Computed values

3R-tantalum diselenide by r2SCAN+rVV10 shifted to the HSE06 gap => static index of refraction (electronic only) 4.70, high-frequency dielectric constant 22.1, RI at 589 nm 2.92, long-wavelength birefringence 2.086, birefringence at 589 nm 0.454, photon energy at which the direct absorption coefficient reaches 1 μm⁻¹ 0.56 eV
Sc6IrAu5 (Cmmm) by r2SCAN => theoretical density 10.6 g/cm³
monoclinic CaGeSiO5 (#15), at 300 K by r2SCAN => ω at 50% κph accumulation 79 1/cm, ω at 90% κph accumulation 268 1/cm
cubic BaNbO3 (110) deposited on hexagonal Hf5Al3N (10-10) by r2SCAN+rVV10 => interface separation energy 1.93 J m-2, minimum atom–atom distance between film and substrate 1.88 Å, contact potential difference Φ(film) − Φ(substrate) -1.47 eV
orthorhombic SrCuScTe2S (#63) by r2SCAN => Cu NQCC (absolute value) 8.08 MHz, frequency of the uppermost Cu NQR line 4.09 MHz, Sc-site Vzz -0.55 ×10²¹ V/m², quadrupole asymmetry parameter for scandium 0.95, Sc NQCC (absolute value) 2.94 MHz, frequency of the uppermost Sc NQR line 0.568 MHz
LaMgPd4Al2 (R-3m) by r2SCAN => DOS(EF) 0.44 per eV per atom
La3Pd2In3 (P-62m) by r2SCAN => spectral extent of optical hyperbolicity 0.00 eV, absorptive part ε2 of the interband dielectric function averaged from 800 to 2500 nm 38
tetragonal Ba2Mg3InGe4 (#115) by r2SCAN => Ba-site Vzz -1.91 ×10²¹ V/m², quadrupole asymmetry parameter for barium 0.72, Ba NQCC (absolute value) 10.9 MHz, frequency of the uppermost Ba NQR line 5.89 MHz, In-site Vzz -1.11 ×10²¹ V/m², quadrupole asymmetry parameter for indium 0.00